When orthorhombic Ca3Ni6Sn5 (Immm) is calculated with r2SCAN meta-GGA, the ρλ along the worst axis is 28.3 ×10⁻¹⁶ Ω m². When hexagonal Ti2PtPdGa2 (P-6m2) (pressure: 4 GPa) is calculated with PET-MAD-S 1.6 (machine-learned potential), the lowest ω_opt(Γ) (< 0 if imaginary) is 76.42 cm-1.